We ran DFT (r2SCAN) on B20 RhSi (No. 198) and found that its volume of the unit cell (Z = 4) is 102.6 Å³.
When tetragonal Tl3CaF (No. 129) is calculated with r2SCAN+rVV10, the volume of the conventional unit cell (10 atoms) is 240.8 Å³.
When rhombohedral AlScO3 (No. 161) is calculated with DFT-PBE, the unit cell volume (hexagonal axes, Z = 6) is 300.2 Å³.
We ran DFT (r2SCAN) on tetragonal CeSi2 (No. 141) and found that its unit cell volume (Z = 4) is 244.0 Å³.